First-principles data

Compound & Space group & Functional & Remark & Result \\
\hline
fergusonite NbO$_4$Y & C2/c, monoclinic & DFT-r2SCAN & - & volume of the unit cell (Z = 4) 295.4 Å³ \\
BiErO$_9$W$_2$ & Pnma, orthorhombic & DFT-r2SCAN & - & volume of the conventional unit cell (Z = 4) 705.6 Å³ \\
Pd$_3$Si$_2$Sr$_3$ & Pnma, orthorhombic & DFT-r2SCAN & - & volume of the conventional unit cell (Z = 4) 746.9 Å³ \\
Au$_5$CuSn$_6$ & P$\bar{3}$m1, trigonal & DFT (LDA) & - & unit cell volume (Z = 1) 255.1 Å³ \\
Al2SnTe & I-42d & DFT (LDA) & - & volume of the unit cell 472.3 Å³; number of formula units Z 4 \\
AgCsF$_3$ & I4/mcm, tetragonal & PET-MAD-S 1.6 (machine-learned potential) & doubtful & volume of the unit cell 346.9 Å³; number of atoms in the cell 20 \\
GaAl3PSb2As & Pm & r²SCAN+D3(BJ)-ATM & - & conventional cell volume (8 atoms) 199.4 Å³ \\
HfSi$_2$W & P$\bar{6}$m2, hexagonal & DFT-r2SCAN & - & volume of the conventional unit cell 65.06 Å³; number of atoms in the cell 4 \\
AgAuV$_{10}$ & C2/m, monoclinic & DFT-HSE06 & - & unit cell volume (24 atoms) 329.6 Å³ \\
Cu3In9Se14 & P1 & DFT-r2SCAN & - & unit cell volume 730.1 Å³; number of formula units Z 1; volume per atom 28.08 Å³ \\
IOSc & R$\bar{3}$m, rhombohedral & optB86b-vdW & - & unit-cell volume (hexagonal axes, 18 atoms) 365.0 Å³; volume per atom 20.28 Å³ \\
Au2MgSiTe4 & I-4 & DFT-PBEsol & - & unit cell volume (16 atoms) 478.5 Å³ \\
IrNa$_2$O$_3$ & C2/m, monoclinic & DFT-r2SCAN & - & unit cell volume 270.6 Å³; number of atoms in the cell 24 \\
orthorhombic Cd₃SSeTe & No. 44 & DFT-PBE & - & cell volume 367.3 Å³; number of formula units Z 2 \\
CsAuTeSe2 & C2/c & DFT-PBEsol & - & conventional cell volume (20 atoms) 636.7 Å³ \\
HgCd4Se5 & P3m1 & r²SCAN+rVV10 & - & unit cell volume 570.6 Å³; number of formula units Z 2 \\
Hf$_2$S$_3$Se & P3m1, trigonal & optB88-vdW & - & volume of the unit cell 138.6 Å³; number of formula units Z 1 \\
B$_4$Nd & P4/mbm, tetragonal & optB86b-vdW & - & unit cell volume 214.6 Å³; number of formula units Z 4; volume per atom 10.73 Å³ \\
OS$_6$Sn$_2$Sr$_2$Zn & P$\bar{4}$2$_1$m, tetragonal & r²SCAN+rVV10 & - & unit cell volume (Z = 2) 588.7 Å³; volume per atom 24.53 Å³ \\
ZnInAlTe4 & I-4 & r²SCAN+rVV10 & - & unit-cell volume (Z = 2) 445.3 Å³ \\
CHfNNb & P4/mmm, tetragonal & DFT-PBEsol & - & conventional cell volume 45.04 Å³; number of formula units Z 1; volume per atom 11.26 Å³ \\
Ge$_3$Pd$_7$Si & P$\bar{6}$m2, hexagonal & DFT-r2SCAN & - & volume of the unit cell (11 atoms) 169.5 Å³ \\
Cu$_8$Hg$_3$Se$_8$Si$_4$Te$_8$W & P1, triclinic & r²SCANh & - & volume of the unit cell 796.8 Å³; number of formula units Z 1 \\
CErFe & P4$_2$/mmc, tetragonal & DFT-r2SCAN & - & unit cell volume 92.40 Å³; number of atoms in the cell 6 \\